First-principles data

Ca2CuP (P21/m) / r²SCAN / cell volume: 177.5 Å³ / number of formula units Z: 2
In3GaBNP4 (Cm) / GGA-PBEsol / conventional cell volume: 377.6 Å³ / number of formula units Z: 2 / volume per atom: 18.88 Å³
HfZr2 (P-6m2, hexagonal) / HSE / unit cell volume: 68.77 Å³ / number of atoms in the cell: 3 / volume per atom: 22.92 Å³
Rb2TeO2F4 (I4/m) / MS-PBEl / conventional cell volume: 387.1 Å³ / number of atoms in the cell: 18
Lu2ZrS (R-3m, rhombohedral) / r²SCAN / unit cell volume (hexagonal axes): 283.1 Å³ / number of atoms in the cell: 12 / volume per atom: 23.59 Å³
CuGe2As3 (Imm2) / r2SCAN+SOC / unit cell volume: 264.1 Å³ / number of formula units Z: 2
Nb5B3C (Cmcm, orthorhombic) / r²SCAN / cell volume V: 445.0 Å³ / number of atoms in the cell: 36
Cs2LiYbI6 (Fm-3m) / r2SCAN+rVV10 / unit-cell volume (Z = 4): 1648 Å³
CdI2-type MgI2 (P-3m1) / r2SCAN+rVV10 / volume of the conventional unit cell (Z = 1): 102.8 Å³ / volume per atom: 34.28 Å³
TcP (P-6m2, hexagonal) / r²SCAN / conventional cell volume: 27.94 Å³ / number of atoms in the cell: 2
Yb3Ag3Ge2As (P-62m, hexagonal) / r²SCAN / unit cell volume: 186.7 Å³ / number of atoms in the cell: 9 / volume per atom: 20.74 Å³
V2Se (P4/nmm, tetragonal) / r2SCAN+rVV10 / conventional cell volume (6 atoms): 95.34 Å³
CoNiAuCuN (Pmmm) / r²SCAN / unit cell volume: 57.11 Å³ / number of formula units Z: 1
MgPt5Pd2 (I4/mmm) / GGA-PBEsol / unit cell volume: 237.1 Å³ / number of atoms in the cell: 16
hexagonal trinickel nitride / r²SCAN / unit cell volume: 76.80 Å³ / number of atoms in the cell: 8
MgHfAgZn (F-43m, cubic) / HSE / volume of the conventional unit cell: 291.4 Å³ / number of formula units Z: 4
Rh2Ge (Pnma, orthorhombic) / GGA-PBEsol / unit cell volume (12 atoms): 164.3 Å³
LaScTaNbO8 (I-4, tetragonal) / MACE-MPA-0 (machine-learned potential) / cell volume: 310.6 Å³ / number of formula units Z: 2
titanium(IV) oxide (TiO2) (Pnma, orthorhombic) / GGA-PBE / cell volume: 204.5 Å³ / number of atoms in the cell: 12 / volume per atom: 17.04 Å³
Sn3Se5Te (Cm, monoclinic) / rev-vdW-DF2 / unit cell volume: 475.7 Å³ / number of atoms in the cell: 18 / volume per atom: 26.43 Å³
Mg2ScV3N6 (C2/m, monoclinic) / r²SCAN / cell volume V: 226.8 Å³ / number of formula units Z: 2
Fe3PaO8 (Cmmm) / r2SCAN+U / unit cell volume: 276.2 Å³ / number of formula units Z: 2
Mg4Ti5TaO16 (P1, triclinic) / r²SCAN / unit cell volume: 289.4 Å³ / number of atoms in the cell: 26 / volume per atom: 11.13 Å³
loellingite iron diarsenide / PET-OMAD-S (machine-learned potential) / unit-cell volume (Z = 2): 88.61 Å³ / volume per atom: 14.77 Å³